Computed values

monolayer α-In2Se3 (octahedral In down) on WSi2(110) was studied in r2SCAN+rVV10 with HSE06 band edges (remark: the sheet didn't stay whole; this method failed a lab check: a barrier's change between two contacts, against spectra), where its barrier height ΦBn equals -0.558 eV and its barrier height ΦBp equals 2.096 eV.

Within r2SCAN+rVV10, orthorhombic NpS4Sn2 in Cmmm is found to have a plasma energy of 0.62 eV, a root mean square (RMS) electron velocity on the Fermi surface of 2.26 ×10⁵ m/s, a ρ0 × λ of 465 ×10⁻¹⁶ Ω m², a lowest free-carrier plasma energy of 0.38 eV, an ωp,max of 0.83 eV and a ρλ along the most favorable axis of 314 ×10⁻¹⁶ Ω m².

Within r2SCAN meta-GGA, the (101) surface of La3Ni2B2N3 in I4/mmm (ending in Ni over B and, on the other side, ending in La over N and La) is found to have an average surface energy of 1.58 J/m² and a mean tensile surface stress averaged over in-plane directions of 0.8 N/m.

Within r2SCAN+rVV10, I4/mmm SrO2(001) on Pnma Cd2GeAs4(001) is found to have a work per unit area to separate the interface into two free surfaces of 0.70 J/m², a minimum distance across the interface d_min of 1.72 Å and an interfacial dipole of -0.56 eV.

The (110) surface of SrPtO3 in Cmcm (12.2 Å film) was studied in DFT (PBEsol), where its valence band maximum below the vacuum level equals 4.39 eV.

Within r2SCAN meta-GGA, Ba2CuAl in Amm2 is found to have a 5p orbital population per Ba atom (occupied states) of 6.0, a mean energy of the filled barium 5p states measured from the Fermi level of -14.23 eV, a 3d orbital population per Cu atom (occupied states) of 9.8, a mean energy of the filled copper 3d states measured from the Fermi level of -2.79 eV, a 3p orbital population per Al atom (occupied states) of 3.3 and a mean energy of the filled aluminum 3p states measured from the Fermi level of -1.24 eV.

rhombohedral Al7As3P4 in R3m was studied in SevenNet-l3i5 (machine-learned potential), where its wavenumber of the lowest-lying optical phonon at the Brillouin zone centre (negative if imaginary) equals 44.55 cm^-1.

Within r2SCAN meta-GGA, cubic GaRh in P213 is found to have a CIELAB lightness L* of 80, an a* coordinate in CIELAB color space of -1, a CIELAB yellow-blue coordinate b* of 17 and a C* value in CIELAB color space of 17.

C5A3 (Al6Ca5O14) was studied in r2SCAN meta-GGA, where its Fröhlich coupling constant α for electrons equals 2.48, its Eb (electron polaron) equals 157 meV, its electron effective mass including polaronic renormalisation equals 0.74 m_e, its valence-band Fröhlich constant equals 13.6 and its average LO phonon energy equals 61 meV.

Within r2SCAN meta-GGA, hexagonal As4CaMn6 in P-6m2 is found to have a computed band gap in the semiconducting spin channel of 0.47 eV.

rhombohedral BiGa2In2P3 in R3m was studied in SG4, where its N(E) within ~0.2 eV of EF equals 0.092 states/eV per atom.

The 155Gd Mössbauer spectrum of La2GdMg3Ir2Pd in Amm2 was studied in r2SCAN meta-GGA, where its δ(Gd) relative to the SmPd3 source equals 0.18 mm/s, its nuclear quadrupole coupling constant of gadolinium equals 3.07 mm/s, its electric field gradient Vzz at Gd equals 6.97 ×10²¹ V/m² and its EFG asymmetry (Gd) equals 0.98.

monoclinic Ni2O7P2 in C2/m was studied in MS0, where its net magnetization equals 0.36 μB/atom.

Within HSE06 + spin-orbit coupling, orthorhombic Se4Sn2Zr in Pbam is found to have a ratio of electrical conductivity to relaxation time at 600 K without doping of 0.00074 ×10¹⁸ per Ω m s and a ratio of electrical conductivity to relaxation time at 900 K without doping of 0.030 ×10¹⁸ per Ω m s.

ZrMo2/GaN(0001) was studied in r2SCAN meta-GGA, where its interface energy equals -1.33 J/m².

Within r2SCAN meta-GGA, rhombohedral Ti2YZn9 in R-3m is found to have an average Bader volume of Y of 15.9 Å3, an average Bader volume of Ti of 13.2 Å3 and an average Bader volume of Zn of 16.1 Å3.

hexagonal Al2Lu in P6/mmm was studied in r2SCAN+SOC, where its volume per atom equals 19.4 Å3/atom.

Within r2SCAN meta-GGA, trigonal CN2O2Y2 in P-3m1 (at 300 K) is found to have a 50% quantile of the κL-weighted phonon frequency distribution of 100 cm^-1 and a 90% quantile of the κL-weighted phonon frequency distribution of 192 cm^-1.

triclinic FeRh2Te4 in P-1 was studied in PET-OMat-S (machine-learned potential), where its ΘD (elastic) equals 225.8 K.

Within r2SCAN meta-GGA, Y2NiAl6Si4 in R-3m is found to have a bulk modulus K of 91 GPa.

Within r2SCAN+U and HSE06, orthorhombic MgMo2O5 in Cmcm is found to have a strongest infrared line wavenumber of 527 cm^-1, an intensity of the strongest IR band of 2642 km/mol, a total intensity of the IR-active modes of 8519 km/mol and a largest ωLO among the polar modes of 837 cm^-1.

trigonal CrF6HgRb in P312 was studied in r2SCAN+U, where its volume per atom equals 18.4 Å3/atom.

Ga8SnO12F4 in C2/m was studied in rev-vdW-DF2, where its net magnetization equals 0.00 μB/atom.

Holes in SrTaAsO6 in P312 was studied in HSE06 + spin-orbit coupling (remark: The holes are so heavy that they may hop rather than move in bands, which the calculation assumes), where its Seebeck coefficient at 600 K and a carrier concentration of 1e+18 cm⁻³ equals 853 μV/K, its Seebeck coefficient at 600 K and a carrier concentration of 1e+19 cm⁻³ equals 654 μV/K, its Seebeck coefficient at 600 K and a carrier concentration of 1e+20 cm⁻³ equals 456 μV/K and its Seebeck coefficient at 600 K and a carrier concentration of 1e+21 cm⁻³ equals 257 μV/K.